Calculated properties

Within PBEsol, harmonic, Zr3Ge2 [P4/mbm] (element: Ge) is found to have an edge ratio ν_high/ν_low of the lowest-frequency vibrational band gap calculated with PBEsol (1 if no gap opens) of 1, a zero-point vibrational energy calculated with PBEsol of 32.7 meV/atom, a harmonic lattice entropy at 298 K from PBEsol phonons of 155.0 J/(mol K), a normalized first moment of the Ge partial phonon DOS (PBEsol) of 187 cm^-1, a PBEsol average force constant of germanium of 161 N/m and a 1D u_rms (Ge, 0 K, PBEsol) of 0.0371 Å.
cobalt(II) fluoride (CoF2) [P4_2/mnm] was studied in PBEsol, harmonic, where its edge ratio ν_high/ν_low of the lowest-frequency vibrational band gap calculated with PBEsol (1 if no gap opens) equals 1, its zero-point vibrational energy calculated with PBEsol equals 47.1 meV/atom, its harmonic lattice entropy at 298 K from PBEsol phonons equals 73.5 J/(mol K) and its vibrational heat capacity at 298 K from PBEsol harmonic phonon calculations equals 65.1 J/(mol K). When it is measured, the standard entropy is 82 J/(mol K) (tetragonal, 298 K) and the heat capacity is 68.8 J/(mol K) (single crystal, 298 K).
half-Heusler PbPdZr was studied in PBEsol, harmonic, where its edge ratio ν_high/ν_low of the lowest-frequency vibrational band gap calculated with PBEsol (1 if no gap opens) equals 1.26, its zero-point vibrational energy calculated with PBEsol equals 25.6 meV/atom and its harmonic lattice entropy at 298 K from PBEsol phonons equals 112.8 J/(mol K).
Be5Lu [P6/mmm] (element: Lu) was studied in PBEsol, harmonic, where its edge ratio ν_high/ν_low of the lowest-frequency vibrational band gap calculated with PBEsol (1 if no gap opens) equals 1.55, its zero-point vibrational energy calculated with PBEsol equals 75.9 meV/atom, its harmonic lattice entropy at 298 K from PBEsol phonons equals 93.0 J/(mol K), its normalized first moment of the Lu partial phonon DOS (PBEsol) equals 114 cm^-1, its PBEsol average force constant of lutetium equals 173 N/m and its 1D u_rms (Lu, 0 K, PBEsol) equals 0.031 Å.
Within PBEsol, harmonic, Ag2HoSi2 [I4/mmm] is found to have an edge ratio ν_high/ν_low of the lowest-frequency vibrational band gap calculated with PBEsol (1 if no gap opens) of 1.46, a zero-point vibrational energy calculated with PBEsol of 33.8 meV/atom, a harmonic lattice entropy at 298 K from PBEsol phonons of 170.0 J/(mol K) and a vibrational heat capacity at 298 K from PBEsol harmonic phonon calculations of 115.0 J/(mol K).
PaCsSe3 [Pm-3m] (element: Cs) was studied in PBEsol, harmonic, where its edge ratio ν_high/ν_low of the lowest-frequency vibrational band gap calculated with PBEsol (1 if no gap opens) equals 1.04, its zero-point vibrational energy calculated with PBEsol equals 17.9 meV/atom, its harmonic lattice entropy at 298 K from PBEsol phonons equals 245.0 J/(mol K), its octahedral tilt mode frequency (PBEsol, negative if imaginary) equals 27 cm^-1, its normalized first moment of the Cs partial phonon DOS (PBEsol) equals 49 cm^-1 and its PBEsol average force constant of cesium equals 20 N/m.
rock salt tin arsenide (SnAs) [Fm-3m] was studied in PBEsol, harmonic, where its edge ratio ν_high/ν_low of the lowest-frequency vibrational band gap calculated with PBEsol (1 if no gap opens) equals 1, its zero-point vibrational energy calculated with PBEsol equals 20.6 meV/atom, its harmonic lattice entropy at 298 K from PBEsol phonons equals 84.6 J/(mol K) and its vibrational heat capacity at 298 K from PBEsol harmonic phonon calculations equals 48.6 J/(mol K).
LaNiO3 [R-3c] (element: Ni) was studied in PBEsol, harmonic, where its edge ratio ν_high/ν_low of the lowest-frequency vibrational band gap calculated with PBEsol (1 if no gap opens) equals 1.02, its zero-point vibrational energy calculated with PBEsol equals 54.5 meV/atom, its harmonic lattice entropy at 298 K from PBEsol phonons equals 113.5 J/(mol K), its vibrational heat capacity at 298 K from PBEsol harmonic phonon calculations equals 103.5 J/(mol K), its normalized first moment of the Ni partial phonon DOS (PBEsol) equals 281 cm^-1 and its 1D u_rms (Ni, 298 K, PBEsol) equals 0.060 Å.
Within PBEsol, harmonic, ScIr3B [Pm-3m] (element: Ir) is found to have an edge ratio ν_high/ν_low of the lowest-frequency vibrational band gap calculated with PBEsol (1 if no gap opens) of 2.58, a zero-point vibrational energy calculated with PBEsol of 47.3 meV/atom, a harmonic lattice entropy at 298 K from PBEsol phonons of 153.5 J/(mol K), a normalized first moment of the Ir partial phonon DOS (PBEsol) of 122 cm^-1, a PBEsol average force constant of iridium of 227 N/m and a 1D u_rms (Ir, 0 K, PBEsol) of 0.0291 Å.
Within PBEsol, harmonic, YSnGe [Cmcm] (element: Sn) is found to have an edge ratio ν_high/ν_low of the lowest-frequency vibrational band gap calculated with PBEsol (1 if no gap opens) of 1, a zero-point vibrational energy calculated with PBEsol of 24.3 meV/atom, a harmonic lattice entropy at 298 K from PBEsol phonons of 115.8 J/(mol K), a normalized first moment of the Sn partial phonon DOS (PBEsol) of 109 cm^-1, a PBEsol average force constant of tin of 95 N/m and a 1D u_rms (Sn, 0 K, PBEsol) of 0.039 Å.
RbIn2SbO6 [P1] was studied in PBEsol, harmonic, where its edge ratio ν_high/ν_low of the lowest-frequency vibrational band gap calculated with PBEsol (1 if no gap opens) equals 1.15, its zero-point vibrational energy calculated with PBEsol equals 58.9 meV/atom, its harmonic lattice entropy at 298 K from PBEsol phonons equals 235 J/(mol K) and its vibrational heat capacity at 298 K from PBEsol harmonic phonon calculations equals 199 J/(mol K).
Li2NaP2 [I4/mmm] was studied in PBEsol, harmonic, where its edge ratio ν_high/ν_low of the lowest-frequency vibrational band gap calculated with PBEsol (1 if no gap opens) equals 1.41, its zero-point vibrational energy calculated with PBEsol equals 47.4 meV/atom, its harmonic lattice entropy at 298 K from PBEsol phonons equals 123.5 J/(mol K) and its vibrational heat capacity at 298 K from PBEsol harmonic phonon calculations equals 108.0 J/(mol K).
Th2PbO4F2 [P-3m1] was studied in PBEsol, harmonic, where its edge ratio ν_high/ν_low of the lowest-frequency vibrational band gap calculated with PBEsol (1 if no gap opens) equals 1, its zero-point vibrational energy calculated with PBEsol equals 47.4 meV/atom, its harmonic lattice entropy at 298 K from PBEsol phonons equals 239.4 J/(mol K) and its vibrational heat capacity at 298 K from PBEsol harmonic phonon calculations equals 193.5 J/(mol K).
Within PBEsol, harmonic, AlMoTi2 [Fm-3m] is found to have an edge ratio ν_high/ν_low of the lowest-frequency vibrational band gap calculated with PBEsol (1 if no gap opens) of 1.14, a zero-point vibrational energy calculated with PBEsol of 41.2 meV/atom, a harmonic lattice entropy at 298 K from PBEsol phonons of 105.2 J/(mol K) and a vibrational heat capacity at 298 K from PBEsol harmonic phonon calculations of 90.0 J/(mol K).
Within PBEsol, harmonic, ZrCu2Zn [Fm-3m] (element: Zn) is found to have an edge ratio ν_high/ν_low of the lowest-frequency vibrational band gap calculated with PBEsol (1 if no gap opens) of 1.05, a zero-point vibrational energy calculated with PBEsol of 27.8 meV/atom, a harmonic lattice entropy at 298 K from PBEsol phonons of 143.2 J/(mol K), a normalized first moment of the Zn partial phonon DOS (PBEsol) of 146 cm^-1, a PBEsol average force constant of zinc of 86 N/m and a 1D u_rms (Zn, 0 K, PBEsol) of 0.0439 Å.
Ta2MoH2 [Imm2] (element: H) was studied in PBEsol, harmonic, where its edge ratio ν_high/ν_low of the lowest-frequency vibrational band gap calculated with PBEsol (1 if no gap opens) equals 4.45, its zero-point vibrational energy calculated with PBEsol equals 114.6 meV/atom, its harmonic lattice entropy at 298 K from PBEsol phonons equals 105.5 J/(mol K), its normalized first moment of the H partial phonon DOS (PBEsol) equals 1309 cm^-1, its PBEsol average force constant of hydrogen equals 104 N/m and its 1D u_rms (H, 0 K, PBEsol) equals 0.1168 Å.